PBEsol run on orthorhombic BaSrNbTiO₆ (space group #47) finished: cell volume = 127.3 Å³, number of atoms in the cell = 10, volume per atom = 12.73 Å³